Calculated properties

According to LDA, monoclinic Hg1 Na2 S1 Se3 Si1 in Cm (remark: doubtful: it includes the strain energy of another functional's geometry) has an E_form of -0.68 eV/atom.
Measurements on USb (Fm-3m) find a formation enthalpy of -139 kJ/mol (298.15 K, direct reaction calorimetry). At the PET-OMat-S (machine-learned potential) level, cubic USb (uranium antimonide) in Pm-3m shows an E_form of -0.20 eV/atom.
At the r²SCAN+rVV10 level, trigonal Rh2ZrS5 (rhodium zirconium sulfide) in P-3m1 shows an E_form of -0.90 eV/atom.
According to r²SCAN, Ca6AgSi2 in Immm has an E_form of -0.35 eV/atom.
At the MACE-MPA-0 (machine-learned potential) level, orthorhombic Ac1 Ba2 Br2 La1 O4 in Amm2 shows an E_form of -3.02 eV/atom.
According to r²SCAN, tetragonal MgRh2IrB (magnesium rhodium iridium boride) in P4/mmm has an E_form of -0.39 eV/atom.
According to r²SCAN+rVV10, PbGe2SSe2 in Imm2 (remark: doubtful: it includes the strain energy of another functional's geometry) has an E_form of -0.32 eV/atom.
At the PET-OMAD-S (machine-learned potential) level, tetragonal LaPt3B (lanthanum platinum boride) in P4mm shows an E_form of -0.84 eV/atom.